We ran hybrid DFT (HSE06) on FeV₅P₆O₂₄ (P1) and found that its computed bandgap is 2.0 eV. We ran DFT (r2SCAN) on SnCuRhMn (F4̄3m) and found that its B0 is 147 GPa.